BaCaGa₄O₈ [Imm2] by DFT-r2SCAN -> binding energy of a hydrogen-like donor 59.6 meV, orbital radius of a hydrogen-like donor 11.0 Å, static permittivity that screens a point charge 11.2
Ag₂SnSeS₂ [Cmc2₁] by r2SCAN+rVV10 -> binding energy of a hydrogen-like donor 9.6 meV, orbital radius of a hydrogen-like donor 65.0 Å, static permittivity that screens a point charge 11.6